We ran Stillinger-Weber (force field) on Zn₃Cd₂S₅ (space group R3m, #160) and found that its unit-cell volume (hexagonal axes) is 649.8 Å³ and its number of formula units Z is 3. We ran r2SCANh on HfNaS₂ (space group R3̄m, #166) and found that its unit-cell volume (hexagonal axes) is 231.2 Å³, its number of formula units Z is 3 and its volume per atom is 19.27 Å³. We ran DFT-PBEsol on A15 AuZr₃ and found that its unit-cell volume is 161.8 Å³ and its number of atoms in the cell is 8. We ran DFT-PBEsol on LiYS2 (space group R-3m) and found that its unit-cell volume (hexagonal axes) is 235.2 Å³ and its number of formula units Z is 3. When Mn₉Ta₈Zr₂ (space group I4/mmm, #139) is calculated with DFT-r2SCAN, the unit-cell volume (Z = 2) is 579.9 Å³. We ran BLYP+D3(BJ) on In2SeS (space group R3m) and found that its unit-cell volume (hexagonal axes) is 337.6 Å³ and its number of formula units Z is 3. When Y4Ir7Ga6 (space group Im-3m) is calculated with DFT-PBE, the unit-cell volume is 596.7 Å³ and the number of formula units Z is 2. When In₄Ca₂SO₇ (space group R3m, #160) is calculated with DFT-PBEsol, the unit-cell volume (hexagonal axes) is 628.6 Å³ and the number of formula units Z is 3.